Computed values

Within r²SCAN, Ag3Zn4 (P63/m) is found to have a permittivity at 633 nm (ε1) of -17 and a permittivity at 633 nm (ε2) of 7.8.
Within r²SCAN, tetragonal La₂Rh₃ZnSi₄ (P4̄m2, tetragonal) is found to have a permittivity at 633 nm (ε1) of -2.6 and a permittivity at 633 nm (ε2) of 12.
Within r²SCAN, orthorhombic Y₃Sc (Imm2, orthorhombic) is found to have a permittivity at 633 nm (ε1) of -0.03 and a permittivity at 633 nm (ε2) of 20.
cubic Ca₁₉Ag₈N₇ (Fm3̄m, cubic) was studied in r²SCAN, where its permittivity at 633 nm (ε1) equals -3.0 and its permittivity at 633 nm (ε2) equals 16.
Within r²SCAN, monoclinic ordered Hf₀.₇₅Ti₀.₂₅Si (Pm, monoclinic) is found to have a permittivity at 633 nm (ε1) of 0.92 and a permittivity at 633 nm (ε2) of 19.
B2 W₀.₅Mo₀.₅ was studied in r²SCAN, where its permittivity at 633 nm (ε1) equals 2.1 and its permittivity at 633 nm (ε2) equals 24.
Within r²SCAN, orthorhombic Hf₂CuZn₃ (Pmm2, orthorhombic) is found to have a permittivity at 633 nm (ε1) of -4.0 and a permittivity at 633 nm (ε2) of 17.
Within r²SCAN, tetragonal Ba₃YZn₄ (P4/mmm, tetragonal) is found to have a permittivity at 633 nm (ε1) of -6.1 and a permittivity at 633 nm (ε2) of 12.
orthorhombic Sr₃Pd₃Sb (Cmcm, orthorhombic) was studied in r²SCAN, where its permittivity at 633 nm (ε1) equals 0.72 and its permittivity at 633 nm (ε2) equals 12.
Ir5Zn2SiB2 (P4/mbm) was studied in r²SCAN, where its permittivity at 633 nm (ε1) equals 9.1 and its permittivity at 633 nm (ε2) equals 18.
Rb2AcTa2O7 (I4/mmm) was studied in r²SCAN, where its permittivity at 633 nm (ε1) equals 2.2 and its permittivity at 633 nm (ε2) equals 0.24.
triclinic Ni₄Al₁₁ (P1̄, triclinic) was studied in r²SCAN, where its permittivity at 633 nm (ε1) equals -9.1 and its permittivity at 633 nm (ε2) equals 29.
tetragonal TiPd₄Au₄ (I4/mmm, tetragonal) was studied in r²SCAN, where its permittivity at 633 nm (ε1) equals -14 and its permittivity at 633 nm (ε2) equals 31.
Within r²SCAN, monoclinic La₂Mg₂Ru (C2/c, monoclinic) is found to have a permittivity at 633 nm (ε1) of -0.93 and a permittivity at 633 nm (ε2) of 19.
tetragonal BaAg₄Au₈ (I4/mmm, tetragonal) was studied in r²SCAN, where its permittivity at 633 nm (ε1) equals -13 and its permittivity at 633 nm (ε2) equals 12.
Within r²SCAN, rhombohedral Ca₂La₃ (R3̄m, rhombohedral) is found to have a permittivity at 633 nm (ε1) of -11 and a permittivity at 633 nm (ε2) of 16.